* Ba2CaGa2P4 [C2/m, No. 12], temperature: 300 K: r2SCAN+rVV10 lattice thermal conductivity 3.0 W/(m K), isotopically pure lattice thermal conductivity 3.0 W/(m K), lattice thermal conductivity in 100 nm grains 2.1 W/(m K), lattice thermal diffusivity 1.9 mm²/s, isochoric heat capacity 1.56 MJ/(m³ K), heat capacity weighted anharmonic linewidth percent of frequency 1.7
* PtSnO4 [I4_1md, No. 109], temperature: 300 K: DFT (r2SCAN) lattice thermal conductivity (a) 17 W/(m K), lattice thermal conductivity (b) 17 W/(m K)
* Lu5Y3O12 [I2_12_12_1, No. 24], temperature: 600 K: DFT (r2SCAN) lattice thermal conductivity 5.3 W/(m K), isotopically pure lattice thermal conductivity 5.3 W/(m K), lattice thermal conductivity in 100 nm grains 3.3 W/(m K), lattice thermal diffusivity 1.9 mm²/s, isochoric heat capacity 2.74 MJ/(m³ K), heat capacity weighted anharmonic linewidth percent of frequency 3.1
* β-zirconium nitride chloride, temperature: 600 K: r2SCAN+rVV10 lattice thermal conductivity 6.7 W/(m K), isotopically pure lattice thermal conductivity 6.9 W/(m K), lattice thermal conductivity in 100 nm grains 5.2 W/(m K), lattice thermal diffusivity 3.0 mm²/s, isochoric heat capacity 2.25 MJ/(m³ K), heat capacity weighted anharmonic linewidth percent of frequency 2.0
* ilmenite-type ZnMnO3, temperature: 600 K: r2SCAN+U lattice thermal conductivity (a) 5.7 W/(m K), lattice thermal conductivity (b) 5.7 W/(m K), lattice thermal conductivity (c) 3.5 W/(m K)
* Cr2NiB2 [Immm], at 600 K: DFT (r2SCAN) lattice thermal conductivity (a) 14 W/(m K), lattice thermal conductivity (b) 14 W/(m K), lattice thermal conductivity (c) 13 W/(m K)
* TaSbO5 [C2/c, No. 15], temperature: 300 K: DFT (r2SCAN) lattice thermal conductivity (a) 8.1 W/(m K), lattice thermal conductivity (b) 3.6 W/(m K), lattice thermal conductivity (c) 2.2 W/(m K)
* PtSe [P4_2/mmc, No. 131], temperature: 600 K: DFT (r2SCAN) lattice thermal conductivity 17 W/(m K), isotopically pure lattice thermal conductivity 17 W/(m K), lattice thermal conductivity in 100 nm grains 9.3 W/(m K), lattice thermal diffusivity 9.2 mm²/s, isochoric heat capacity 1.88 MJ/(m³ K), heat capacity weighted anharmonic linewidth percent of frequency 0.79
* Gd4Zr3O12 [P-1, No. 2], temperature: 300 K: DFT (r2SCAN) lattice thermal conductivity (a) 3.1 W/(m K), lattice thermal conductivity (b) 3.0 W/(m K), lattice thermal conductivity (c) 2.3 W/(m K)
* LaHfTaO6 [P-31c, No. 163], temperature: 600 K: DFT (r2SCAN) lattice thermal conductivity 2.5 W/(m K), isotopically pure lattice thermal conductivity 2.5 W/(m K), lattice thermal conductivity in 100 nm grains 2.2 W/(m K), lattice thermal diffusivity 0.93 mm²/s, isochoric heat capacity 2.69 MJ/(m³ K), heat capacity weighted anharmonic linewidth percent of frequency 5.2
* InGa2Sb3 [Cc, No. 9], temperature: 300 K: r2SCAN+rVV10 lattice thermal conductivity 13 W/(m K), isotopically pure lattice thermal conductivity 13 W/(m K), lattice thermal conductivity in 100 nm grains 4.8 W/(m K), lattice thermal diffusivity 10 mm²/s, isochoric heat capacity 1.31 MJ/(m³ K), heat capacity weighted anharmonic linewidth percent of frequency 0.65
* potassium lutetium sulfide (KLuS2) [R-3m, No. 166], temperature: 600 K: DFT (r2SCAN) lattice thermal conductivity (a) 2.8 W/(m K), lattice thermal conductivity (b) 2.8 W/(m K), lattice thermal conductivity (c) 1.4 W/(m K)
* Sr3Ca5Te8 [R-3m], at 600 K: r2SCAN+rVV10 lattice thermal conductivity 2.8 W/(m K), isotopically pure lattice thermal conductivity 2.8 W/(m K), lattice thermal conductivity in 100 nm grains 2.1 W/(m K), lattice thermal diffusivity 2.3 mm²/s, isochoric heat capacity 1.22 MJ/(m³ K), heat capacity weighted anharmonic linewidth percent of frequency 3.3
* BaBiSbO6 [P-31c, No. 163], temperature: 300 K: DFT (r2SCAN) lattice thermal conductivity (a) 5.8 W/(m K), lattice thermal conductivity (b) 5.8 W/(m K), lattice thermal conductivity (c) 3.1 W/(m K)
* ScIn3S6 [R3, No. 146], temperature: 300 K: DFT (r2SCAN) lattice thermal conductivity (a) 2.6 W/(m K), lattice thermal conductivity (b) 2.6 W/(m K), lattice thermal conductivity (c) 3.1 W/(m K)
* LaPS4 [I4_1/acd, No. 142], temperature: 600 K: r2SCAN+rVV10 lattice thermal conductivity (a) 1.2 W/(m K), lattice thermal conductivity (b) 1.2 W/(m K), lattice thermal conductivity (c) 1.3 W/(m K)